DFT results

| compound | symmetry | functional | energy of the lowest unoccupied d state relative to the CBM (G0W0 on HSE06) [eV] |
|---|---|---|---|
| iron(II) titanate | P-1, #2 | spin-polarised G0W0@HSE06 | 0.00 |